Calculated properties

tetragonal Lu₂ScInN₄ in I4̄m2, no. 119 / PBEsol / unit cell volume (16 atoms) 200.1 Å³
Ca2MgI6 in P-31m / r2SCAN+rVV10 / cell volume 345.7 Å³ / number of formula units Z 1
cubic AlB₃N₄ in P4̄3m, no. 215 / LDA / volume of the conventional unit cell 54.31 Å³ / number of atoms in the cell 8
Al2SeSH2 in P1 / optB88-vdW / volume of the unit cell 242.2 Å³ / number of atoms in the cell 12
SnO2 in Pnma / rigid-ion Morse (force field) / cell volume (12 atoms) 139.9 Å³
T′-Pr2CuO4 in I4/mmm / r2SCAN+U+rVV10 / conventional cell volume (14 atoms) 194.7 Å³ / volume per atom 13.91 Å³
tetragonal Pd₂Au in I4/mmm, no. 139 / PBEsol / conventional cell volume (Z = 2) 92.00 Å³
W2Si in Fddd / r²SCAN / volume of the conventional unit cell 691.2 Å³ / number of atoms in the cell 48
orthorhombic LiSi₂N₃ in Cmc2₁, no. 36 / r2SCAN+rVV10 / unit cell volume 231.1 Å³ / number of atoms in the cell 24
zinc-blende GaN in F-43m / PBEsol / unit cell volume 90.92 Å³ / number of formula units Z 4
rhombohedral InGa₂AlO₆ in R3, no. 146 / SevenNet-0 (machine-learned potential) / volume of the unit cell (hexagonal axes) 312.1 Å³ / number of formula units Z 3
Zn5Se3STe in Cm / PBEsol / unit cell volume 454.0 Å³ / number of formula units Z 2
cubic CsRbPd₂Cl₆ in Fm3̄m, no. 225 / r2SCAN+rVV10 / volume of the conventional unit cell 967.2 Å³ / number of atoms in the cell 40
orthorhombic Sc₂HfGeO₇ in Cmc2₁, no. 36 / PBE / cell volume 534.3 Å³ / number of formula units Z 4
tetragonal K₂ZrCl₄Br₂ in I4/m, no. 87 / MACE-MPA-0 (machine-learned potential) / cell volume V (18 atoms) 596.3 Å³
tetragonal PdInSb in I4/mmm, no. 139 / r²SCAN / unit cell volume (Z = 4) 267.5 Å³ / volume per atom 22.29 Å³
delta-AuSn in P6₃/mmc, no. 194 / PET-OMat-S (machine-learned potential) / volume of the unit cell (Z = 2) 95.48 Å³
orthorhombic YWO₄ in Cmmm, no. 65 / MACE-MPA-0 (machine-learned potential) / conventional cell volume 163.7 Å³ / number of formula units Z 2 / volume per atom 13.64 Å³
Zr7Mo in I4/mmm / r²SCAN / unit cell volume (16 atoms) 349.6 Å³
stishovite (silicon dioxide) / MACE-MPA-0 (machine-learned potential) / unit cell volume (6 atoms) 48.73 Å³ / volume per atom 8.122 Å³
monoclinic GaIn₄BAs₆ in Cm, no. 8 / GAM / volume of the conventional unit cell (24 atoms) 640.4 Å³
hexagonal RbBeP in P6₃/mmc, no. 194 / r2SCAN+rVV10 / cell volume V (6 atoms) 132.9 Å³ / volume per atom 22.15 Å³
SnGe4C2Si in I-4 / r²SCAN / volume of the unit cell 279.2 Å³ / number of atoms in the cell 16
cubic SrCaPtAu in F4̄3m, no. 216 / r²SCAN / unit cell volume (16 atoms) 385.3 Å³
tetragonal Li₂Mg₂Mn₃As₄ in I4̄2m, no. 121 / r2SCAN+rVV10 / cell volume 439.3 Å³ / number of atoms in the cell 22
rhombohedral Rb₄EuCl₆ in R3̄c, no. 167 / PBE+U / conventional cell volume (hexagonal axes, 66 atoms) 2359 Å³
orthorhombic NiRhZn₃ in Cmcm, no. 63 / r²SCAN / unit cell volume 255.8 Å³ / number of formula units Z 4 / volume per atom 12.79 Å³
tetragonal V₄WRu in P4/mmm, no. 123 / PBEsol / unit cell volume 80.19 Å³ / number of atoms in the cell 6 / volume per atom 13.36 Å³
rhombohedral HfTaCSi in R3m, no. 160 / PBEsol / volume of the unit cell (hexagonal axes, Z = 3) 173.4 Å³
tetragonal Hf₆MoWCo₄ in I4/mmm, no. 139 / PBEsol / volume of the conventional unit cell 384.2 Å³ / number of atoms in the cell 24
NpB2 in P6/mmm / PBEsol / cell volume V 31.25 Å³ / number of atoms in the cell 3 / volume per atom 10.42 Å³
hexagonal ZrAgZn in P6̄2m, no. 189 / PET-MAD-S 1.6 (machine-learned potential) / cell volume V 164.0 Å³ / number of formula units Z 3